Simulation summary

r2SCAN+U+V run on β-MnO2 [P42/mnm, No. 136], element: Mn finished: average U value from linear response theory with r²SCAN = 7.43 eV, average metal–ligand intersite Hubbard V from linear response (r2SCAN) = 1.43 eV
r2SCAN+U+V run on CuRbCl3 [I4/mcm, No. 140], element: Cu finished: average U value from linear response theory with r²SCAN = 6.26 eV, average metal–ligand intersite Hubbard V from linear response (r2SCAN) = 0.38 eV